Simulation summary

crystal	space group	theory	remark	result
Rh	I4/mmm, No. 139	DFT-PBEsol	-	conventional cell volume 27.67 Å³; number of atoms in the cell 2; volume per atom 13.84 Å³
CuSnO2	P4mm	rev-vdW-DF2	-	unit cell volume (Z = 1) 62.06 Å³
La-Cu-Ag compound La8CuAg2	C2/m, No. 12	DFT-r2SCAN	-	cell volume V (Z = 2) 679.8 Å³
UPdAs2	P4/nmm	DFT-r2SCAN	doubtful	unit cell volume (Z = 2) 154.6 Å³; volume per atom 19.33 Å³
Al3BN2P2	P3m1, No. 156	DFT-r2SCAN	-	unit cell volume (Z = 1) 105.0 Å³
Mo2S2SeTe	P3m1, No. 156	DFT (LDA)	-	unit-cell volume 115.6 Å³; number of formula units Z 1
As4S5	P21/m	HSE06+D3(BJ)	-	cell volume V 425.1 Å³; number of formula units Z 2
nickel technetium iodide (NiTcI6)	P4_2/m, No. 84	r²SCAN+rVV10	-	unit-cell volume 574.6 Å³; number of atoms in the cell 16; volume per atom 35.91 Å³
Fe-Co-Pt-Ni compound FeCoPtNi	Pmmm, No. 47	EAM (force field)	-	cell volume 46.91 Å³; number of atoms in the cell 4; volume per atom 11.73 Å³
Co-Be compound CoBe3	Pm-3m, No. 221	DFT-PBE	-	cell volume 33.36 Å³; number of formula units Z 1
cesium lithium tantalum oxide (CsLiTa2O6)	Fm-3m, No. 225	DFT-PBE	-	volume of the conventional unit cell 530.7 Å³; number of formula units Z 4
Hf2TiNb3O9N3	P21	DFT-HSE06	-	unit cell volume (36 atoms) 410.8 Å³